Simulation summary

Experiment gives CeBr3 (P63/m) a density of 5.18 g/cm³. When CeBr3 (space group P63/m) is calculated with r²SCAN+U, the shear modulus is 15.0 GPa, the Young's modulus is 38.5 GPa, the Poisson ratio is 0.28, the density is 5.03 g/cm³, the hydrostatic bulk modulus is 26.7 GPa and the universal anisotropy index is 1.4.
We ran PBEsol on tetragonal AlB3N4 (space group P-4m2) and found that its volume is 6.9 Å³/atom.